DFT results

Q: What does the Boltzmann equation for a metal (r2SCAN, scaled by Ziman's formula, with PBEsol's spin-orbit correction) give for C15 TaV2?
A: The phonon contribution to the electrical resistivity at 77 K (Ziman formula) is 12.02 μΩ·cm.